With HSE06, we obtain for SrGaMoO5 (space group C2/c) a sizes of the largest moments within atomic spheres (Mo) of 0.54 μB.
With HSE06, we obtain for monoclinic sodium thallium cobalt chloride NaTlCoCl$_4$ (space group P2$_1$/m) a sizes of the largest moments within atomic spheres (Co) of 2.58 μB.
With HSE06, we obtain for trigonal cesium thallium rhodium chloride CsTlRhCl$_6$ (space group P312) a sizes of the largest moments within atomic spheres (Tl) of 0.27 μB.
Calculations on monoclinic cesium sodium cobalt fluoride Cs$_2$NaCoF$_6$ (space group C2/m) with HSE06 yield a sizes of the largest moments within atomic spheres (Co) of 3.23 μB and a sizes of the largest moments within atomic spheres (F) of 0.11 μB.
Calculations on Sr4Bi4Mn2Nb4O23 (space group C2/m) with HSE06 yield a sizes of the largest moments within atomic spheres (Mn) of 3.14 μB.
With HSE06, we obtain for orthorhombic lithium palladium fluoride Li$_2$PdF$_5$ (space group Cmcm) a sizes of the largest moments within atomic spheres (Pd) of 0.59 μB.
With HSE06, we obtain for monoclinic calcium yttrium tantalum nitride Ca$_3$Y$_2$TaN$_6$ (space group C2/m) a sizes of the largest moments within atomic spheres (N) of 0.17 μB.
Calculations on rhombohedral sodium manganese iodide NaMn$_3$I$_8$ (space group R-3m) with HSE06 yield a sizes of the largest moments within atomic spheres (Mn) of 4.57 μB.
With HSE06, we obtain for monoclinic sodium lithium beryllium fluoride NaLi$_2$BeF$_6$ (space group C2/c) a sizes of the largest moments within atomic spheres (F) of 0.48 μB.
With HSE06, we obtain for monoclinic Ca$_3$Mn$_2$O$_{14}$Si$_4$ (space group C2/c) a sizes of the largest moments within atomic spheres (Mn) of 3.32 μB.
With HSE06, we obtain for IrSi64 (space group P-43m) a sizes of the largest moments within atomic spheres (Ir) of 0.33 μB.
With HSE06, we obtain for Sr2ZrIrO6 (space group No. 14) a sizes of the largest moments within atomic spheres (Ir) of 0.52 μB.
With HSE06, we obtain for monoclinic iron indium chloride FeIn$_2$Cl$_8$ (space group C2/m) a sizes of the largest moments within atomic spheres (Fe) of 3.62 μB.
With HSE06, we obtain for defect pyrochlore CsF$_6$Fe$_2$ (space group Pnma) a sizes of the largest moments within atomic spheres (Fe) of 4.10 μB and a sizes of the largest moments within atomic spheres (F) of 0.12 μB.
With HSE06, we obtain for monoclinic ferric titanate (space group C2/c) a sizes of the largest moments within atomic spheres (Fe) of 3.89 μB and a sizes of the largest moments within atomic spheres (O) of 0.13 μB.
With HSE06, we obtain for triclinic lithium silver thorium chloride Li$_2$AgThCl$_8$ (space group P-1) a sizes of the largest moments within atomic spheres (Ag) of 0.41 μB and a sizes of the largest moments within atomic spheres (Cl) of 0.13 μB.
With HSE06, we obtain for CoSeO3·H2O (space group P21/c) a sizes of the largest moments within atomic spheres (Co) of 2.61 μB.
Calculations on monoclinic Br$_2$CoFRb (space group P2$_1$/m) with HSE06 yield a sizes of the largest moments within atomic spheres (Co) of 2.50 μB.
Calculations on rhombohedral cesium thallium manganese chloride CsTl$_2$Mn$_3$Cl$_9$ (space group R-3m) with HSE06 yield a sizes of the largest moments within atomic spheres (Mn) of 4.46 μB.
Calculations on hexagonal magnesium cobalt oxide Mg$_2$Co$_3$O$_8$ (space group P6$_3$mc) with HSE06 yield a sizes of the largest moments within atomic spheres (Co) of 0.82 μB and a sizes of the largest moments within atomic spheres (O) of 0.18 μB.
With HSE06, we obtain for orthorhombic dicalcium ferrite (space group Pbam) a sizes of the largest moments within atomic spheres (Fe) of 3.79 μB. When Ca2Fe2O5 (Pnma) is measured, the ordered moment is 4.5 μB (for Fe, 4.2 K).
With HSE06, we obtain for orthorhombic copper germanate a sizes of the largest moments within atomic spheres (Cu) of 0.76 μB.
With HSE06, we obtain for Ba2CoMnAl2F14 (space group C2/c) a sizes of the largest moments within atomic spheres (Mn) of 4.25 μB and a sizes of the largest moments within atomic spheres (Co) of 2.65 μB.